DFT results

Compound & Symmetry & Method & net magnetic moment μ [μB per atom] \\
\hline
C$_{40}$H$_{24}$N$_2$Ni$_2$O$_{10}$ & P-1 & r2SCAN+rVV10 & 0.0 \\